First-principles data

InAuSe2 [R-3m] by PBEsol -> min. optical phonon freq. at Γ (imag. as negative) 50.56 cm⁻¹
BeHg3S4 [I-42m], n-type carriers by r2SCAN + SOC (remark: The undoped crystal's own electrons and holes change the coefficient by 10 μV/K or more up to 10¹⁸ per cm³ at 900 K, and the second set's often at heavier doping and lower temperature too. Those values hang on the gap, and on giving electrons and holes the same relaxation time. r2SCAN usually makes a gap too narrow. HSE06 gives these bands a gap of 1.38 eV) -> Seebeck coefficient (1e+18 cm⁻³ doping, 300 K) -221 μV K⁻¹, Seebeck coefficient (1e+19 cm⁻³ doping, 300 K) -77 μV K⁻¹, Seebeck coefficient (1e+20 cm⁻³ doping, 300 K) -24 μV K⁻¹
AgTlGeF6 [P312] by HSE06 -> theoretical E_gap 5.08 eV
Ba3GeO [Pm-3m], using the Ba3SnO cell parameters by PBEsol -> longitudinal sound velocity vl (polycrystalline) 3.583 km/s, S-wave velocity of the polycrystalline material 2.176 km/s, Debye temperature from elastic wave velocities 226.0 K
Y2Nb4Zn3C3 [C2/c] by r2SCAN -> PDOS(EF) of yttrium 4d orbitals per eV per atom of Y 0.49, PDOS(EF) of niobium 4d orbitals per eV per atom of Nb 0.70, PDOS(EF) of zinc 3d orbitals per eV per atom of Zn 0.014, PDOS(EF) of carbon 2p orbitals per eV per atom of C 0.12
TbCoO3 [Pnma] by r2SCAN+U -> r.m.s. amplitude of vibration of oxygen parallel to the a axis at 298 K 0.069 Å, O rms displacement from equilibrium along b, ⟨u_b²⟩^(1/2), at 298 K 0.068 Å, root-mean-square displacement of oxygen along the c axis at 298 K 0.068 Å
Zr2NbVW2 [C2/m] by r2SCAN -> ρ_calc 10.46 g/cm^3, nearest-neighbor distance averaged over all atoms 2.833 Å, mean separation ⟨d⟩ between niobium and its 6 closest neighbors 2.706 Å, mean separation ⟨d⟩ between vanadium and its 6 closest neighbors 2.687 Å
beryllium/germanium(111) stack by r2SCAN with HSE06 band edges -> Schottky barrier height for electrons 0.706 eV, Schottky barrier height for holes -0.0532 eV
anatase (TiO2), nearest-neighbor Al_Ti–N_O pair by r2SCAN -> relative energy of the most stable configuration found at 3.87 Å separation (q = -2, closest pair set to zero) -0.31 eV, relative energy of the most stable configuration found at 4.24 Å separation (q = -2, closest pair set to zero) -0.31 eV, relative energy of the most stable configuration found at 4.27 Å separation (q = -2, closest pair set to zero) -0.30 eV
C12H17ClN4O [P-1] by r2SCAN+rVV10 -> theoretical E_gap 3.16 eV
Ir2S3 [Pbcn], (Ir_S + S_Ir) defect complex, charge: 0 by r2SCAN -> site-exchange energy for two neighboring atoms 5.12 eV
In2Ge2Ga2Te3Se3 [Amm2] by HSE06 -> mean atomic volume 25.6 Å3/atom
Zn3SeTe2 [C222], -0.75% (001) biaxial strain by HSE06 -> mean atomic volume 24.1 Å3/atom
AuSnBi [C2] by HSE03 -> theoretical E_gap 0.00 eV
Bi2InCrO6 [P21/c], (001) surface, ending in BiO over O by r2SCAN+U -> onset of empty surface states below the bulk CB edge 0.31 eV, isotropic surface stress f (tensile positive) 2.3 N/m
C23H16 [P21] by r2SCAN+rVV10 -> average Bader volume per C atom 10.8 Å^3, average Bader volume per H atom 6.8 Å^3
Rh5Zn2SnB2 [P4/mbm] by r2SCAN -> reflectance at 450 nm 47 %, reflectance at 550 nm 50 %, reflectance at 633 nm 52 %, reflectance at 650 nm 52 %
ZnZr2N [Cmcm] by r2SCAN -> bulk modulus B 150 GPa
In2Au3Pd3 [Pmmm], ε = -1.5% along [001], all other strain components zero by TASK (remark: doubtful: the k-mesh, or the interpolation on it, may be too coarse) -> N(E) within ~0.2 eV of EF 0.336 states/eV per atom
TmMg(110) on nickel phosphorus trisulfide (001) by r2SCAN+rVV10 -> minimum atom–atom distance between film and substrate 2.34 Å, interfacial dipole shift -1.15 eV
MgCd4Te5 [Imm2] by PBEsol -> min. optical phonon freq. at Γ (imag. as negative) 28.39 cm⁻¹
LiLa2Ir4Ge3 [P-4m2] by r2SCAN -> reflectance at 450 nm 49 %, reflectance at 550 nm 52 %, reflectance at 633 nm 48 %, reflectance at 650 nm 47 %
BaMoO3(100) on Ni3Sn4(001) by r2SCAN+rVV10 -> work of separation 1.68 J m-2, minimum atom–atom distance between film and substrate 1.91 Å, ΔΦ (BaMoO3 relative to Ni3Sn4) -1.13 eV
TcCe7Br12 [R-3] by r2SCAN+U -> magnetization M 0.00 Bohr magnetons per atom
AlMoNbAg [P4mm] by MACE-MPA-0 (machine-learned potential) (remark: without LO-TO splitting) -> highest optical phonon frequency at Γ 218 cm⁻¹
SnSO4 [Pnma], Mössbauer signal from 119Sn nuclei by r2SCAN+rVV10 -> δIS (Sn, rel. to CaSnO3 or SnO2) 4.00 mm/s, nuclear quadrupole splitting of Sn 1.37 mm/s, electric field gradient Vzz at Sn -16.6 ×10²¹ V/m², Sn quadrupolar asymmetry parameter ηQ 0.06
GeSc2S4 [Cccm] by r2SCAN -> ρ_calc 3.327 g/cm^3, nearest-neighbor distance averaged over all atoms 2.570 Å, lattice parameter a 7.488 Å, b lattice parameter 10.49 Å, c-axis length 7.391 Å
SnPbAt4 [P2/m] by r2SCAN+rVV10 -> mean atoms-in-molecules (AIM) charge on Pb 0.85 e, mean atoms-in-molecules (AIM) charge on Sn 0.81 e, mean atoms-in-molecules (AIM) charge on At -0.42 e
ZnO, nearest-neighbor Ag_Zn–Na_Zn pair by r2SCAN -> relative energy of the most stable configuration found at 4.56 Å separation (q = -2, closest pair set to zero) -0.18 eV
Zr2BaO5 [C2/m] by r2SCAN -> mean atoms-in-molecules (AIM) charge on Ba 1.62 e, mean atoms-in-molecules (AIM) charge on Zr 2.61 e, mean atoms-in-molecules (AIM) charge on O -1.37 e
SnZnCu2Se3S [P1], Mg_Cu, 1a position (0, 0, 0), optimal growth conditions for forming this defect by r2SCAN with HSE06 band edges -> E_form (EF at midgap) 0.51 eV
WMo2Se2S4 [P3m1], S vacancy, site 1b at 1/3 2/3 0.42 by r2SCAN+rVV10 with HSE06 band edges -> unpaired-electron count n_unp at a net charge of 0 0.00, unpaired-electron count n_unp at a net charge of -1 1